Calculated properties

Crystal & Space group & Case & Theory & Remark & Result \\
\hline
zinc gallium selenide (ZnGa2Se4) & P-42m & at 600 K & r²SCAN & - & lattice thermal conductivity κL of an individual 100 nm crystallite along the a axis 3.5 W/m·K; lattice thermal conductivity along the b axis within a single 100 nm grain 3.5 W/m·K; lattice thermal conductivity along the c axis within a single 100 nm grain 2.4 W/m·K \\
(NH4)2In2B2P4O16(OH)2 & P-1 & - & r²SCAN & - & elastic constant C45 -1.5 GPa; elastic constant C46 -10.2 GPa; elastic constant C56 -2.0 GPa \\
gadolinium pyrosilicate (Gd2Si2O7) & P2_1/c & - & r2SCAN+U ΔSCF, scaled to measurement & - & estimated energy of the first Ce³⁺ 4f–5d absorption band 3.46 eV \\
La2Rh3Al9 & Cmcm & (001) facet, terminated by 2 Al, with Al beneath & r²SCAN & - & workfunction 4.41 eV \\
CaLaPS & R3m & - & r2SCAN+rVV10 & - & density of states effective mass for electrons 1.0 m0; CB effective density of states at 300 K 2.5e+19 cm^-3; energy separation between the two lowest conduction bands 2.07 eV; hole effective mass mh* 1.1 m0; hole density-of-states effective mass 1.6 m0; valence band effective density of states Nv at 300 K 5e+19 cm^-3 \\
bulk 2H-molybdenum disulfide & - & diffusion of interstitial chlorine, 1+ charge state & RPA+ on HSE06's orbitals & In this method r2SCAN's two structures are level within 0.03 eV, so they probably aren't its own minimum and saddle, and its own barrier may be higher; The program warned of gap_may_close; this method missed its lab check & migration energy within the (0 0 1) plane 0.00 eV \\
Hg4SnSe2Te3 & R-3m & - & optPBE-vdW & doubtful & mean density of states in a window of roughly ±0.2 eV centred on EF 0.400 states/eV per atom \\
Ca2Rh2GeSi & P4mm & - & r²SCAN & - & plasma frequency 3.79 eV; root-mean-square Fermi velocity 4.89 ×10⁵ m/s; ρ0λ product 17.3 ×10⁻¹⁶ Ω m²; plasma frequency along the direction where it is lowest 3.67 eV; maximum Drude plasma frequency 3.86 eV; best-axis ρλ 16.3 ×10⁻¹⁶ Ω m² \\
Na3In3HfS8 & R-3m & - & r²SCAN & - & me* in the ab plane 0.40 m0; electron mass parallel to the c-axis 2.2 m0 \\
tetratantalum hafnium pentacarbide (HfTa4C5) & I4/m & carbon-site boron (B_C) (next to 2 Hf and 4 Ta), 1 in 15 & HSE06 & - & mean density of states in a window of roughly ±0.4 eV centred on EF 0.245 states/eV per atom \\
C5H12Se4 & I-4 & - & HSE06 & doubtful: it includes the strain energy of another functional's geometry & ΔHf -0.05 eV atom⁻¹ \\
La4AsSe2S & Fmmm & - & r²SCAN & - & ΔHf -2.23 eV atom⁻¹ \\
C18H11ClN2S & P-1 & - & r2SCAN + SOC & - & magnitude of the valence-band spin splitting 0.00 meV; spin-splitting coefficient αVB 0.00 eV Å; spin-splitting energy ΔE (CB) 0.00 meV; SOC-induced spin-splitting parameter α (conduction band) 0.00 eV Å \\
film of Y5Si3 on CdSe (10-10) & - & - & r²SCAN & - & interface energy per unit area -1.64 J m-2 \\
Y4As3Te & P6_3/mmc & - & r2SCAN+rVV10 & - & number of 4d electrons per yttrium atom in filled states 2.0; number of 4s electrons per arsenic atom in filled states 1.5; barycentre of the filled part of the As 4s band referenced to the Fermi energy -11.15 eV; number of 4p electrons per arsenic atom in filled states 4.0; barycentre of the filled part of the As 4p band referenced to the Fermi energy -3.08 eV; number of 5s electrons per tellurium atom in filled states 1.7 \\
Ti3Nb2Ru5 & P4/mmm & (110) facet, 6.5 Å film & SOGGA & doubtful: it includes the strain energy of another functional's geometry & surface formation energy 2.78 J m-2 \\